r²SCAN+D3(BJ) gives a 2D sheet of NbPdTe₂ (P2₁/c, No. 14) (2 monolayers) a cleaving energy of 0.5 J m⁻².
r²SCAN+D3(BJ) predicts that a 2D sheet of TaMo₃ReS₁₀ (Cm, No. 8) (1-layer slab) has a cleaving energy of 0.4 J m⁻².
r²SCAN+D3(BJ)-ATM predicts that a 2D sheet of Sn₂O₃ (C2/m, No. 12) (1-layer slab) has a cleaving energy of 0.3 J m⁻².
PET-MAD-S 1.6+D3(BJ) (machine-learned potential) gives a sheet of AlSCl (P3m1) (2 layers) a cleaving energy of 0.4 J m⁻².
PET-MAD-S 1.6+D3(BJ) (machine-learned potential) gives a 2D sheet of SbSeCl (P6₃mc, No. 186) (1-layer slab) a cleaving energy of 0.3 J m⁻².
r²SCAN+D3(BJ) gives a 2D sheet of PtSSe (P3̄m1, No. 164) (4 monolayers) a cleaving energy of 0.4 J m⁻².
MACE-MPA-0+D3(BJ) (machine-learned potential) gives a 2D sheet of SbS₂ (C2/m, No. 12) (2 monolayers) a cleaving energy of 0.6 J m⁻².
r²SCAN+D3(BJ) predicts that a 2D sheet of Mg₂NiBr₆ (C2/m, No. 12) (2 monolayers) has a cleaving energy of 0.2 J m⁻².
rVV10 gives a 2D sheet of Sn₂InSbSe₅ (Cmc2₁, No. 36) (2 monolayers) a cleaving energy of 0.9 J m⁻².
vdW-DF-cx predicts that a 2D sheet of SiSe (Cmc2₁, No. 36) (3 monolayers) has a cleaving energy of 0.3 J m⁻².
r²SCAN+D3(BJ) predicts that a 2D sheet of Sn₃S₄Se₂ (R3, No. 146) (2 monolayers) has a cleaving energy of 0.3 J m⁻².
rVV10 gives a 2D sheet of Ga₄TeSeS₂ (Pm, No. 6) (2 monolayers) a cleaving energy of 0.3 J m⁻².